Calculations on a missing O atom (v(O)) in ordered Ge0.25Si0.75O2 in P3221, No. 154 (6c lattice site at (0.21, 0.64, 0.8) in reduced coordinates) with DD-RSH-CAM (remark: further charges may be stable) yield a transition level above valence band (+2/0) of 4.78 eV and a transition level below conduction band (+2/0) of 5.18 eV.
With r2SCAN with HSE06 band edges, we obtain for Cl at the O position (Cl(O)) in zinc orthotitanate in P4322, No. 95 (8d site (0.02, 0.26, 0.25)) (remark: further charges may be stable) a transition level above valence band (+1/0) of 3.53 eV and a transition level below conduction band (+1/0) of 0.63 eV.
Calculations on Ir at the Zn position (Ir(Zn)) in wurtzite zinc(II) oxide with HSE06 yield a transition level above valence band (+3/+2) of 0.38 eV, a transition level below conduction band (+3/+2) of 2.15 eV, a transition level above valence band (+1/0) of 2.15 eV and a transition level below conduction band (+1/0) of 0.38 eV.
Calculations on La vacancy in LaAg3P2S8 in C2/c with HSE06 yield a transition level above valence band (-1/-3) of 1.61 eV and a transition level below conduction band (-1/-3) of 1.43 eV.
With HSE06, we obtain for the complex formed by N at the O position and Sn at the Ga position (N(O)–Sn(Ga)) in IGZO in P2/m, No. 10 (chemically ordered alloy) a transition level above valence band (+1/0) of 1.30 eV and a transition level below conduction band (+1/0) of 1.68 eV.
With HSE06, we obtain for a missing Si atom (v(Si)) in 2H-silicon carbide a transition level above valence band (+2/+1) of 1.29 eV, a transition level below conduction band (+2/+1) of 1.88 eV, a transition level above valence band (+1/-1) of 1.92 eV, a transition level below conduction band (+1/-1) of 1.24 eV, a transition level above valence band (-1/-2) of 2.35 eV and a transition level below conduction band (-1/-2) of 0.81 eV.
Calculations on Fe at the Ga position (Fe(Ga)) in CdGa4As4S in R3m, No. 160 (on the 3a site, fractional coordinates 0, 0, 0.6) with HSE06 yield a transition level above valence band (0/-1) of 0.29 eV and a transition level below conduction band (0/-1) of 0.95 eV.
With DD-RSH-CAM, we obtain for F on Se's site in 2H-MoSeS in P63mc a transition level above valence band (+1/0) of 0.38 eV and a transition level below conduction band (+1/0) of 0.95 eV.